r2SCAN shifted to the HSE06 gap predicts that trigonal O₆TeYb₂ (space group P321) has a refractive index for 589 nm light polarised normal to the c axis of 1.83 and a refractive index at 589 nm for light polarized along c of 1.81. r2SCAN+rVV10 with HSE06 band edges predicts that Mg-site Cu in zincblende MgSe has a charge-state transition level (+1/0) referenced to the VBM of 0.48 eV, a charge-state transition level (+1/0) under the CBM of 3.18 eV, a charge-state transition level (0/-1) referenced to the VBM of 1.65 eV and a charge-state transition level (0/-1) under the CBM of 2.02 eV.